{"formula": "Mg2Al3CrS8 (magnesium aluminum chromium sulfide)", "sg": "R-3m, rhombohedral", "xc": "DFT (r2SCAN)", "valence-band hole effective mass within the ab plane [m₀]": 1.5, "hole effective mass along [001] [m₀]": 1.8}
{"formula": "Cu2MgSiSeTe3", "sg": "Cm, monoclinic", "case": "under biaxial strain of +2.25% in the (001) plane", "xc": "DFT (r2SCAN)", "V/N [A^3/atom]": 26.6}
{"formula": "AuI", "sg": "Cmcm", "xc": "r2SCAN+D4", "ρ [g/cm^3]": 7.77, "E_compound − E_competing phases [meV per atom]": 43, "measured": "AuI (tetragonal, P42/ncm): density 8.25 g/cm³"}
{"formula": "MgZn3O4 (magnesium zinc oxide)", "sg": "Cm, monoclinic", "xc": "DFT (r2SCAN)", "mass-specific heat capacity at 300 K [kJ/(kg K)]": 0.552}
{"formula": "Y2Pt2In3", "sg": "C2/m", "xc": "DFT (r2SCAN)", "calculated E_gap with SO coupling [eV]": 0.00}
{"formula": "W2Co intermetallic", "sg": "I4/mcm, tetragonal", "xc": "DFT (r2SCAN)", "volume-specific absorption cross-section σ_abs/V of a small sphere in H₂O (400–700 nm) [μm²/μm³]": 8.5, "volume-specific absorption cross-section σ_abs/V of a small sphere in H₂O (700–1350 nm) [μm²/μm³]": 3.3}
{"formula": "NiAs-type barium oxide", "case": "nickel at the barium position", "xc": "r2SCAN with HSE06 band edges", "double donor level (+2/+1) below Ec [eV]": 3.33, "donor level (+1/0) above Ev [eV]": 1.27, "donor level (+1/0) below Ec [eV]": 2.54, "acceptor level (0/−1) above Ev [eV]": 2.25, "acceptor level (0/−1) below Ec [eV]": 1.55}
{"formula": "LaRh2Ge2", "sg": "I4/mmm", "case": "(103) surface, ending in Rh over Ge", "xc": "DFT (r2SCAN)", "E_vac − EF [eV]": 3.93}